Simulation summary

## CdZnSe2 (space group P-4m2)
GGA-PBE results
cell volume (4 atoms): 106.3 Å³

## LaPd$_{2}$Sn$_{2}$ (space group I4/mmm)
r²SCAN results
unit cell volume: 231.2 Å³
number of formula units Z: 2
volume per atom: 23.12 Å³